First-principles data

Calculations on hexagonal Ba₃Pt₃Si (space group P6̄2m, hexagonal) with r2SCAN yield a net moment of 0.00 μB per formula unit.
With r2SCAN, we obtain for hexagonal Ti₃Mo₂Si₃B (space group P6₃/mcm, hexagonal) a total magnetic moment of 0.00 μB per formula unit.
With LDA, we obtain for Mg14CuCoO16 (space group P4/mmm) a magnetic moment of 0.28 μB/formula unit.
Calculations on BaYO(BO3) (space group P-6) with r2SCAN yield a total spin moment per formula unit of 0.00 μB.
With r2SCAN, we obtain for Zr2V3Ru (space group P63/mmc) (remark: the magnetic order is undecided) a net magnetic moment per formula unit of 0.00 μB.
With r2SCAN, we obtain for monoclinic CuNi₆O₁₂ (space group C2/m, monoclinic) (remark: the magnetic order is undecided) a total magnetic moment of 1.00 μB per formula unit.
Calculations on tetragonal Pr₈Ru₄O₁₉ (space group P4̄, tetragonal) with r2SCAN (remark: 4f moments left out) yield a total magnetic moment of 0.00 μB/formula unit.
With B3LYP, we obtain for monoclinic lanthanum nickel manganese oxide a total magnetic moment per formula unit of 5.0 μB.
Calculations on Li2OsCl6 (space group R-3) with rVV10 (remark: another spin order may be lower) yield a net magnetic moment of 2.00 μB per formula unit.
Calculations on SrMn2Ge (space group P4/nmm) with r2SCAN yield a net moment of 0.43 μB/formula unit.
With r2SCAN+rVV10, we obtain for triclinic Ba₃SrC₆ (space group P1̄, triclinic) a total spin moment of 0.00 μB/formula unit.
With optB86b-vdW+SOC, we obtain for tetragonal Mo₂AlSb₃ (space group P4̄m2, tetragonal) (remark: another spin order may be lower) a total magnetic moment of 1.00 μB per formula unit.